DFT results

Crystal & Space group & Method & Result \\
\hline
cubic Cu3Fe4CmO12 & Im-3 & r²SCAN+U & volume of the unit cell 404.8 Å³; number of atoms in the cell 40 \\
monoclinic Bi2Ba2O5 & P2_1/c & vdW-DF3-opt1 & volume of the conventional unit cell 331.0 Å³; number of formula units Z 2 \\
rhombohedral WSrF6 & R-3m & DFT-LDA & unit-cell volume (hexagonal axes) 300.8 Å³; number of atoms in the cell 24 \\
trigonal Al6Pd3Co & P3m1 & r2SCAN meta-GGA & cell volume (10 atoms) 152.5 Å³ \\
triclinic Pd3MoTe2Se6 & P1 & PET-OMAD-S (machine-learned potential) & unit-cell volume 248.4 Å³; number of formula units Z 1 \\
Pd2GaSn & P63/mmc & r2SCAN meta-GGA & unit cell volume 137.8 Å³; number of atoms in the cell 8 \\
chalcopyrite FeAgSe2 & - & BEEF-vdW & cell volume (16 atoms) 399.1 Å³ \\
Tm6PuO12 & R-3 & r2SCAN meta-GGA & cell volume V (hexagonal axes, Z = 3) 755.8 Å³ \\
orthorhombic ZnHgSe2 & Pmc2_1 & PET-OMAD-S (machine-learned potential) & unit-cell volume 202.7 Å³; number of formula units Z 2 \\
tetragonal InSc2ZnN & P4/mmm & GGA-PBEsol & unit cell volume 81.34 Å³; number of atoms in the cell 5 \\
rhombohedral PdBa2 & R-3m & r2SCAN meta-GGA & conventional cell volume (hexagonal axes, 9 atoms) 417.2 Å³ \\
tetragonal TiZrHf6As2 & P4/mmm & r²SCAN+D3(BJ) & unit cell volume (10 atoms) 236.8 Å³; volume per atom 23.68 Å³ \\
orthorhombic VAgCs2Se4 & Fddd & r²SCAN+rVV10 & volume of the unit cell 2119 Å³; number of atoms in the cell 64; volume per atom 33.11 Å³ \\
orthorhombic Hf2BN & Cmcm & r2SCAN meta-GGA & unit cell volume (16 atoms) 196.3 Å³ \\
cubic InCuI4 & P-43m & r²SCAN+rVV10 & cell volume V (6 atoms) 234.2 Å³; volume per atom 39.04 Å³ \\
tetragonal Ni2AgSi & I4/mcm & optB86b-vdW & cell volume V (16 atoms) 204.6 Å³; volume per atom 12.79 Å³ \\
monoclinic Ba2N2H & C2/c & HISS & volume of the unit cell 413.1 Å³; number of atoms in the cell 20 \\
orthorhombic PdMn2O6 & Pnnm & r²SCAN+U & cell volume (Z = 2) 173.5 Å³ \\
rhombohedral CaSrNBr & R-3m & HSE06 hybrid DFT & cell volume (hexagonal axes, 24 atoms) 538.2 Å³ \\
face-centered cubic molybdenum & - & PET-MAD-S 1.6 (machine-learned potential) & volume of the unit cell (4 atoms) 63.85 Å³ \\
alpha-germanium nitride & - & r²SCAN+rVV10 & unit cell volume (28 atoms) 345.2 Å³ \\
Mo4NiPt3 & Pmmn & r2SCAN meta-GGA & cell volume V (Z = 2) 233.9 Å³ \\
triclinic Sn3SbI5Cl4 & P-1 & HSE06+D3 & unit cell volume (Z = 2) 949.3 Å³; volume per atom 36.51 Å³ \\
In5N3As2 & C2 & HSE06 hybrid DFT & unit-cell volume (20 atoms) 394.1 Å³ \\
rhombohedral Cd5Hg6Sr3Te2 & R-3m & r²SCAN+rVV10 & unit-cell volume (hexagonal axes) 1308 Å³; number of atoms in the cell 48 \\
Al4PAs2Sb & Cmmm & GFN1-xTB (tight binding) & cell volume V 271.9 Å³; number of formula units Z 2 \\
Sc2BiO2 & I4/mmm & HSE06 hybrid DFT & volume of the conventional unit cell 170.7 Å³; number of formula units Z 2 \\
B2 GaRh & - & HSE06+D3 & conventional cell volume (2 atoms) 25.92 Å³; volume per atom 12.96 Å³ \\
trigonal YbSr2I6 & P-31m & r²SCAN+rVV10 & volume of the conventional unit cell (Z = 1) 391.7 Å³ \\
CuAu-ordered GaInSb2 & - & PET-OMAD-S (machine-learned potential) & volume of the conventional unit cell 126.0 Å³; number of atoms in the cell 4; volume per atom 31.51 Å³ \\
Sr2RhZn & P21/m & r2SCAN meta-GGA & volume of the conventional unit cell (Z = 2) 226.5 Å³; volume per atom 28.31 Å³ \\
tetragonal Ge2SSe & P4/mmm & PET-OMAD-S (machine-learned potential) & cell volume V 81.13 Å³; number of formula units Z 1 \\